Calculations on V2W (I4/mmm) with HISS yield a volume of the conventional unit cell of 82.79 Å³ and a number of formula units Z of 2.
Calculations on ScNbSe4 (P2) with r2SCAN+rVV10 yield a volume of the conventional unit cell (6 atoms) of 143.9 Å³.